formula, symmetry, method, energy above the hull (EAH) [meV atom⁻¹], E_coh per atom [eV per atom], electronic density of states at the Fermi level N(EF) [per eV per atom], unenhanced Sommerfeld coefficient γ [mJ/(mol K²)], crystal density [g/cm³], formation energy with SOC [eV per atom]
Hf2SiAs3, P-4m2, DFT (r2SCAN), 11, 5.13, 0.27, 3.78, 9.33, -0.797
IrY₄, "I4/m, #87", DFT (r2SCAN), 78, 5.12, 0.82, 9.70, 6.44, -0.393
Mg₄Pd₅Sn₄, "R3m, #160", DFT (r2SCAN), 1, 3.70, 0.40, 12.2, 7.21, -0.593
Au₂IrZn₆, "C2/m, #12", DFT (r2SCAN), 6, 2.77, 0.25, 5.31, 12.42, -0.239